With r²SCAN, we obtain for rhombohedral Ti-Mo-Ga compound Ti$_{3}$Mo$_{3}$Ga$_{2}$ in R32 a resistivity times mean free path along worst axis of 18.3 ×10⁻¹⁶ Ω m² and a spin polarisation of current of 3 %.
With r²SCAN+rVV10, we obtain for triclinic C$_{14}$H$_{14}$Au$_{2}$Cl$_{2}$FeO$_{2}$ in P$\bar{1}$ a nearest neighbours (H–C) of 1.08 Å, a nearest neighbours (C–O) of 1.30 Å, a nearest neighbours (C–C) of 1.41 Å, a nearest neighbours (Au–C) of 1.96 Å, a nearest neighbours (Fe–C) of 2.01 Å and a nearest neighbours (Au–Cl) of 2.30 Å.
With r²SCAN, we obtain for TmAl3(BO3)4 in R32 an electronic permittivity of 3.07, an ionic permittivity of 6.81, a refractive index of 1.75, a birefringence of 0.072, a reflectance below the gap of 0.075 and an electronic polarisability of 17.3 Å³ per formula unit.
With evGW0 from r²SCAN, we obtain for rutile germanium dioxide in P4$_{2}$/mnm a least direct gap by evGW0 of 4.69 eV. As measured, it has an optical gap of 5.35 eV (rutile, direct-allowed transition).
Calculations on monoclinic Au$_{2}$Ga$_{2}$Te$_{3}$Se in C2 ((001) in-plane biaxial strain of -3.6%) with N12 (remark: without LO-TO splitting) yield a highest zone-center phonon of 228 cm-1.
With r²SCAN+U, we obtain for rhombohedral nickel scandium titanium oxide NiSc$_{2}$TiO$_{6}$ in R3 a quadrupole coupling size (Ti) of 8.49 MHz and a highest NQR line (Ti) of 1.82 MHz.
Calculations on Br6In3U in P2_1/c with r²SCAN+U yield a calculated least direct gap of 1.83 eV and a calculated band gap with spin-orbit coupling of 1.57 eV.
Calculations on Zn vacancy in ZnSiAsP in Cc with r²SCAN with HSE06 band edges (remark: further charges may be stable) yield an emission width at 300 K (electron capture at charge +2) of 0.27 eV.